First-principles data

crystal & symmetry & functional & volume of the conventional unit cell [Å³] & number of formula units Z \\
\hline
orthorhombic Ca$_{4}$La$_{6}$IrPd$_{39}$Al$_{10}$ & No. 25 & r²SCAN & 1004 & 1 \\